Hf3 Pt1 Se8 (space group P-3m1, #164) / rVV10 / cell volume V: 299.6 Å³ / number of atoms in the cell: 12
aluminum tantalate (space group I-4m2, #119) / MACE-MPA-0 (machine-learned potential) / cell volume V: 141.6 Å³ / number of formula units Z: 2 / volume per atom: 11.80 Å³
C2 Ga1 Sn1 V4 (space group P-6m2, #187) / r²SCAN / cell volume V (8 atoms): 100.4 Å³
Ba1 F7 Fe2 (space group P-1, #2) / r2SCAN+U / cell volume V: 269.6 Å³ / number of formula units Z: 2
NaMgF3 (space group Pm-3m) / GGA-PBEsol / cell volume V: 59.64 Å³ / number of atoms in the cell: 5
SrFe2O3 (space group Cmmm) / MACE-MPA-0 (machine-learned potential) / cell volume V: 177.3 Å³ / number of atoms in the cell: 12
Ga1 La1 (space group Cmcm, #63) / r2SCAN+SOC / cell volume V: 406.4 Å³ / number of atoms in the cell: 16 / volume per atom: 25.40 Å³
C11b Zr2Pd / GGA-PBEsol / cell volume V: 116.5 Å³ / number of atoms in the cell: 6 / volume per atom: 19.42 Å³